DFT results

Within r2SCAN, Mg₂Ir₅AlP₂ (magnesium iridium aluminum phosphide) [P4/mbm] is found to have an unscreened Drude plasma energy of 5.10 eV, a minimum unscreened plasma energy over polarizations of 2.92 eV, a lowest plasmon energy of 21.23 eV, a solar energy absorption of an opaque layer of 42 % and a bandwidth of hyperbolic dispersion of 0.00 eV. Within r2SCAN, Mg6PdIn [P4/mmm] is found to have an unscreened Drude plasma energy of 6.49 eV, a minimum unscreened plasma energy over polarizations of 6.36 eV, a lowest plasmon energy of 11.68 eV, a plasmonic quality factor −ε1/ε2 at 633 nm of 1.3, a solar energy absorption of an opaque layer of 19 % and a luminous transmittance of a 10 nm thick film of 21 %.